Compound	Space group	Functional	Remark	Result
UAsSe	#139	SevenNet-l3i5 (machine-learned potential)	-	unit cell volume 263.5 Å³; number of atoms in the cell 12
CuAlO2	#166	r2SCAN meta-GGA	-	unit cell volume (hexagonal axes) 110.8 Å³; number of formula units Z 3
La2PdCuGe2	#187	r²SCAN+SOC	-	unit-cell volume 136.1 Å³; number of formula units Z 1
Mg2GaAl2	#10	PET-OMat-S (machine-learned potential)	doubtful	volume of the conventional unit cell 94.73 Å³; number of formula units Z 1; volume per atom 18.95 Å³